MgZn$_2$S$_3$ (C222$_1$, orthorhombic) / DFT (r2SCAN) (remark: doubtful: it includes the strain energy of another functional's geometry) / energy relative to the I-4m2 order -0.704 meV/atom